According to DFT (r2SCAN), Mg6Pt5 (Cmmm) has a Mg–Pt nearest-neighbor distance of 2.70 angstrom.
At the DFT (r2SCAN) level, TiRuOsSi (F-43m) shows a Ru–Si nearest-neighbor distance of 2.59 angstrom, a Ti–Os nearest-neighbor distance of 2.59 angstrom and a Ti–Ru nearest-neighbor distance of 2.59 angstrom.
According to DFT (r2SCAN), Gd2MgTl (Fm-3m) has a Gd–Mg nearest-neighbor distance of 3.29 angstrom and a Gd–Tl nearest-neighbor distance of 3.29 angstrom.
According to DFT (r2SCAN), Ag13Au2 (P-1) has a distance between nearest silver atoms of 2.89 angstrom and an Ag–Au nearest-neighbor distance of 2.89 angstrom.
According to r2SCAN+rVV10, Cs2ReI2Br4 (I4/mmm) has a Re–Br nearest-neighbor distance of 2.52 angstrom, a Re–I nearest-neighbor distance of 2.73 angstrom and a Cs–Br nearest-neighbor distance of 3.84 angstrom.
According to DFT (r2SCAN), MgHg(SeO4)2 (C2/m) has a Se–O nearest-neighbor distance of 1.62 angstrom, a Mg–O nearest-neighbor distance of 2.01 angstrom and a Hg–O nearest-neighbor distance of 2.15 angstrom.
At the DFT (r2SCAN) level, Ca2Ag2Zn (P4/mbm) shows a distance between nearest silver atoms of 2.78 angstrom, an Ag–Zn nearest-neighbor distance of 2.93 angstrom and a Ca–Ag nearest-neighbor distance of 2.97 angstrom.
At the DFT (r2SCAN) level, Ti2Mn2Ir2GaSi (P-4m2) shows an Ir–Si nearest-neighbor distance of 2.55 angstrom, a Ti–Ir nearest-neighbor distance of 2.55 angstrom, a Ti–Mn nearest-neighbor distance of 2.56 angstrom and a Mn–Ga nearest-neighbor distance of 2.59 angstrom.
According to r2SCAN+rVV10, Ba2CaTe3 (Fddd) has a Ca–Te nearest-neighbor distance of 3.25 angstrom and a Ba–Te nearest-neighbor distance of 3.41 angstrom.
At the r2SCAN+U level, MnIrAsO6 (P-31c) shows an As–O nearest-neighbor distance of 1.85 angstrom, an Ir–O nearest-neighbor distance of 1.96 angstrom and a Mn–O nearest-neighbor distance of 2.16 angstrom.
According to DFT (r2SCAN), PbSc3(BO3)4 (R32) has a B–O nearest-neighbor distance of 1.37 angstrom, a Sc–O nearest-neighbor distance of 2.08 angstrom and a Pb–O nearest-neighbor distance of 2.46 angstrom.
At the r2SCAN+rVV10 level, BaBi2SnS6 (R3) shows a Sn–S nearest-neighbor distance of 2.58 angstrom, a Bi–S nearest-neighbor distance of 2.72 angstrom and a Ba–S nearest-neighbor distance of 3.02 angstrom.
According to r2SCAN+rVV10, AmS3 (P2_1/m) has a distance between nearest sulfur atoms of 2.01 angstrom and an Am–S nearest-neighbor distance of 2.75 angstrom.
At the r2SCAN+rVV10 level, C6H16N6O6 (P2_1/c) shows a H–O nearest-neighbor distance of 0.98 angstrom, a H–N nearest-neighbor distance of 1.01 angstrom, a C–O nearest-neighbor distance of 1.25 angstrom and a C–N nearest-neighbor distance of 1.32 angstrom.
According to DFT (r2SCAN), Ce4PaP5 (I4/m) has a Pa–P nearest-neighbor distance of 2.81 angstrom and a Ce–P nearest-neighbor distance of 2.93 angstrom.
According to DFT (r2SCAN), Ba2Pt4Sn3As (P-4m2) has a Pt–As nearest-neighbor distance of 2.67 angstrom, a Pt–Sn nearest-neighbor distance of 2.67 angstrom and a Ba–Sn nearest-neighbor distance of 3.49 angstrom.
According to DFT (r2SCAN), La2Ir3CuAl4 (P-4m2) has a Cu–Al nearest-neighbor distance of 2.47 angstrom, an Ir–Al nearest-neighbor distance of 2.47 angstrom and a La–Ir nearest-neighbor distance of 3.24 angstrom.
According to DFT (r2SCAN), Li4NpO5 (I4/m) has a Np–O nearest-neighbor distance of 1.99 angstrom and a Li–O nearest-neighbor distance of 2.02 angstrom.
At the DFT (r2SCAN) level, PaTc2Ga (P4/mmm) shows a Pa–Tc nearest-neighbor distance of 2.81 angstrom and a Tc–Ga nearest-neighbor distance of 2.81 angstrom.
At the DFT (r2SCAN) level, Ba2Cu5Si4 (C2/m) shows a Cu–Si nearest-neighbor distance of 2.32 angstrom and a Ba–Si nearest-neighbor distance of 3.16 angstrom.
According to r2SCAN+rVV10, EuSb2F12 (C2) has a Sb–F nearest-neighbor distance of 1.86 angstrom and a Eu–F nearest-neighbor distance of 2.41 angstrom.
According to DFT (r2SCAN), Ti2Si (P-62m) has a Ti–Si nearest-neighbor distance of 2.48 angstrom.
According to r2SCAN+rVV10, Sr2AlTe4 (P2_1/m) has an Al–Te nearest-neighbor distance of 2.56 angstrom and a Sr–Te nearest-neighbor distance of 3.35 angstrom.
According to r2SCAN+U, Cs3UBr2Cl6 (C2/m) has a U–Cl nearest-neighbor distance of 2.52 angstrom, a Cs–Cl nearest-neighbor distance of 3.50 angstrom and a Cs–Br nearest-neighbor distance of 3.54 angstrom.